First-principles data

| Compound | Space group | Functional | Result |
|---|---|---|---|
| monoclinic C12H24CaCl2N6O7 | C2 | r2SCAN+rVV10 | average on-site force constant of Ca 145 N/m; average on-site force constant of C 830 N/m; average on-site force constant of O 475 N/m; average on-site force constant of N 813 N/m; average on-site force constant of H 246 N/m; average on-site force constant of Cl 41 N/m |
| KLi6TaO6 | R-3m | r²SCAN | average on-site force constant of K 46 N/m; average on-site force constant of Li 97 N/m; average on-site force constant of Ta 494 N/m; average on-site force constant of O 194 N/m |
| rhombohedral Li3VO4·6H2O | R3 | r²SCAN | average on-site force constant of Li 72 N/m; average on-site force constant of V 823 N/m; average on-site force constant of O 394 N/m; average on-site force constant of H 228 N/m |
| cubic AgCu7 | Fm-3m | r²SCAN | average on-site force constant of Cu 102 N/m; average on-site force constant of Ag 181 N/m |
| orthorhombic ZnMgSe2 | Pna21 | r2SCAN+rVV10 | average on-site force constant of Mg 100 N/m; average on-site force constant of Zn 99 N/m; average on-site force constant of Se 127 N/m |
| orthorhombic Cd2MgSe2S | Cmc21 | r2SCAN+rVV10 | average on-site force constant of Mg 106 N/m; average on-site force constant of Cd 92 N/m; average on-site force constant of Se 118 N/m; average on-site force constant of S 125 N/m |
| Ga5P3Se3 | Pmm2 | r²SCAN | average on-site force constant of Ga 164 N/m; average on-site force constant of P 203 N/m; average on-site force constant of Se 132 N/m |
| YPS | Pnma | r²SCAN | average on-site force constant of Y 134 N/m; average on-site force constant of P 152 N/m; average on-site force constant of S 125 N/m |